tin diiodide (space group P6₃mc); r²SCAN+rVV10; energy above hull (E_hull): 0.0 meV atom⁻¹; atomization energy per atom: 2.65 eV/atom; mass per unit volume: 5.07 g cm⁻³; formation enthalpy with spin-orbit coupling: -0.503 eV/atom [measured: SnI2 (C2/m): cohesive energy = 168 kcal/mol (298 K), formation enthalpy = -34.3 kcal/mol, or -0.496 eV/atom (298 K); SnI2 (monoclinic, C2/m): density = 5.28 g/cm³]